DFT results

[DFT-LDA] Cu2TlTe2 in I4/mmm: conventional cell volume = 224.8 Å³, number of atoms in the cell = 10, volume per atom = 22.48 Å³
[rev-vdW-DF2] Sn6Te7S2 in P1: cell volume (Z = 1) = 448.6 Å³
[vdW-DF-C09] Sr2CuO3 in Immm: cell volume (Z = 2) = 171.8 Å³
[r2SCAN meta-GGA] BaYCuS3 in Cmcm: volume of the unit cell = 555.8 Å³, number of atoms in the cell = 24